Mg₃Ag₄ [I4/mmm, no. 139] by r²SCAN → bulk modulus 74 GPa
Mg5(BO3)3F [Pnma], O vacancy, site 8d at 0.01 0.14 0.81 by DD-RSH-CAM (remark: further charges may be stable) → transition level above valence band (+2/0) 5.80 eV, transition level below conduction band (+2/0) 4.05 eV, transition level above valence band (0/-1) 8.84 eV, transition level below conduction band (0/-1) 1.01 eV, transition level above valence band (-1/-2) 9.39 eV, transition level below conduction band (-1/-2) 0.46 eV
PdSe [R-3m] by r²SCAN+rVV10 → density 7.96 g/cm³, energy above competing phases 139 meV/atom, cohesive energy 3.81 eV/atom, states at Fermi level 0.54 per eV per atom; vs experiment: PdSe (P42/m): density 7.8 g/cm³
BaSrCu3O5 [C2/m], C2/m order with 100% unlike pairs by r²SCAN-L (remark: doubtful: it includes the strain energy of another functional's geometry) → energy of formation -1.61 eV/atom
BaIn₅ [P6/mmm, no. 191] by r²SCAN → shear modulus 13.9 GPa, Young's modulus 36.7 GPa, Poisson ratio 0.32, density 6.65 g/cm³, hydrostatic bulk modulus 33.4 GPa, universal anisotropy index 0.80
Zr₃NiRh₂Zn₃ [P-62m, no. 189] by r²SCAN (remark: metallic, and in good metals electrons carry most of the heat) → bulk over shear modulus 3.64, longitudinal sound speed 4.97 km/s, transverse sound speed 2.23 km/s, mean sound speed 2.51 km/s, Debye temperature 295 K, minimum lattice thermal conductivity 0.81 W/(m K)
Bi4Si3O12 [I-43d] by r²SCAN → field gradient Vzz (O) 6.65 ×10²¹ V/m², field gradient's asymmetry (O) 0.76, quadrupole coupling size (O) 4.11 MHz, highest NQR line (O) 1.13 MHz
Ca3FeNb2O9 [P-3m1], at 6 GPa by MS-B86bl (remark: doubtful: the run may have ended in a false, metastable or unconverged electronic or spin state) → density of states within about 0.4 eV of the Fermi level 0.314 states/eV per atom, spin polarisation near the Fermi level 7.39 %, largest spin moment on one atom 2.384 μB
P42/mnm ZnF2(100) on P41212 TeO2(101) by r²SCAN+rVV10 with HSE06 band edges → valence offset (film less substrate) -2.60 eV, conduction offset (film less substrate) -0.57 eV
Zr₄NbC₅ [I4/mmm, no. 139] by r²SCAN → field gradient Vzz (Nb) -9.23 ×10²¹ V/m², field gradient's asymmetry (Nb) 0.00, quadrupole coupling size (Nb) 71.4 MHz, highest NQR line (Nb) 11.9 MHz
CsLiPtF₆ [P312, no. 149] by SOGGA → lowest optical phonon at the zone centre (negative if imaginary) 46.87 cm⁻¹
Na4PtIn3O8 [C2/m] by r²SCAN → energy above hull 65 meV/atom, cohesive energy 4.13 eV/atom, density 6.43 g/cm³, formation energy with spin-orbit coupling -1.638 eV/atom